DFT results

formula, space group, method, ⟨ε2^inter⟩ (λ = 800–2500 nm), mean absorption cross section per unit volume of a small sphere in water at wavelengths from 700 to 1350 nm [μm² per μm³], mean absorption cross section per unit volume of a small sphere in water at wavelengths from 400 to 700 nm [μm² per μm³]
Mg₅Ga₃, C2/m, DFT-r2SCAN, 62.8, 2.4, 8.9